With HSE06 hybrid DFT, we obtain for Ru₂LaGe₂ [I4/mmm] a cell volume V of 186.5 Å³ and a number of atoms in the cell of 10. Calculations on TiAs (titanium arsenide) [P-6m2] with DFT (PBEsol) yield a volume of the conventional unit cell (2 atoms) of 33.97 Å³. Calculations on ScZn₄Mg₁₁S₁₆ [I4/mmm] with DFT (PBEsol) yield a unit cell volume of 1098 Å³ and a number of formula units Z of 2. With rev-vdW-DF2, we obtain for Zr₃HfTh₂Se₆S₆ [P1] a volume of the unit cell of 448.7 Å³ and a number of formula units Z of 1. Calculations on IrRh2 [I41/amd] with DFT (PBEsol) yield a unit cell volume of 328.1 Å³, a number of atoms in the cell of 24 and a volume per atom of 13.67 Å³. With r2SCAN meta-GGA, we obtain for TiRh2Pt5BeSi [I4mm] a volume of the conventional unit cell of 288.8 Å³ and a number of atoms in the cell of 20. With DFT (PBEsol), we obtain for ordered Hf₀.₅Zr₀.₅N [Pmmn] a volume of the conventional unit cell (8 atoms) of 92.55 Å³. With MACE-MPA-0 (machine-learned potential), we obtain for ordered Cd₀.₅Hg₀.₅S [P4/mmm] a unit cell volume of 85.97 Å³ and a number of atoms in the cell of 4. Calculations on ZnSr₂Na₂ [I4/mmm] with r2SCAN meta-GGA yield a volume of the unit cell of 374.5 Å³, a number of atoms in the cell of 10 and a volume per atom of 37.45 Å³. With r2SCAN meta-GGA, we obtain for Al₂RhMn [I4/mmm] a unit cell volume (8 atoms) of 109.2 Å³. With r2SCAN meta-GGA, we obtain for Hf3Zr2Hg2C2N2 [R-3m] a conventional cell volume (hexagonal axes) of 492.0 Å³, a number of formula units Z of 3 and a volume per atom of 14.91 Å³. Calculations on AlCs₂H₃ [Cmcm] with HSEsol yield a cell volume V (Z = 4) of 628.8 Å³. With PET-OMat-S (machine-learned potential), we obtain for ErBa₂PO₆ [Fm-3m] a unit cell volume of 523.9 Å³ and a number of atoms in the cell of 40. With PET-OMAD-S (machine-learned potential), we obtain for ordered In₀.₂Ga₀.₈As₀.₈Sb₀.₂ [Cm] a conventional cell volume of 497.1 Å³ and a number of atoms in the cell of 20. Calculations on LiReO₄ (lithium perrhenate) [P-42₁m] with r2SCAN meta-GGA yield a volume of the conventional unit cell (12 atoms) of 129.1 Å³. With WC, we obtain for L12 InAg₃ a unit cell volume (4 atoms) of 72.28 Å³.